First-principles data

crystal; space group; case; theory; result
intermetallic Y₂ZrZn₃; P3̄m1, no. 164; Zr_Y (q = 0), 36-atom supercell; BEEF-vdW; N(E) within ~0.4 eV of E_F 0.933 states/eV per atom
barium calcium rhodium oxide Ba₃CaRh₂O₉; P3̄m1, no. 164; -; r2SCAN; "N(E) within ~0.4 eV of E_F 0.306 states/eV per atom; degree of spin polarisation around E_F -84.10 %; largest atomic spin magnetic moment 0.985 Bohr magnetons"
intermetallic LuZrTi₄Co₆; I4/mmm, no. 139; -; r2SCAN; "N(E) within ~0.4 eV of E_F 0.507 states/eV per atom; degree of spin polarisation around E_F 57.27 %; largest atomic spin magnetic moment 1.383 Bohr magnetons"
intermetallic Mg₇In₂Ga₂; C2/m, no. 12; Pb_In, 1-in-6 replacement; LDA; N(E) within ~0.4 eV of E_F 0.359 states/eV per atom
intermetallic Zr₅AgSn₃; P6₃/mcm, no. 193; Ga_Sn, doped with 8.33% gallium; r2SCAN; N(E) within ~0.4 eV of E_F 0.659 states/eV per atom
intermetallic Y₆Ag₄AlGa; C2/m, no. 12; -; LDA; N(E) within ~0.4 eV of E_F 0.884 states/eV per atom
Pd₂Si (palladium silicide); P31m, no. 157; Re_Si (site 2 of 2), 1-in-9 replacement; rMGGAC; N(E) within ~0.4 eV of E_F 0.316 states/eV per atom
intermetallic Ti₂NbAl₉; I4/mmm, no. 139; -; optB88-vdW; N(E) within ~0.4 eV of E_F 0.369 states/eV per atom